[r2SCAN meta-GGA] BiIrTe (P213): optical dielectric constant = 23.4, ionic permittivity = 7.41, index of refraction = 4.83, birefringence = 0.000, sub-bandgap reflectance = 0.432, high-frequency polarizability α∞ = 14.9 Å³ per formula unit
[r2SCAN and HSE06] La4MnOSe6 (P63mc): optical dielectric constant = 7.32, ionic permittivity = 15.6, index of refraction = 2.71, birefringence = 0.028, sub-bandgap reflectance = 0.212, high-frequency polarizability α∞ = 48.0 Å³ per formula unit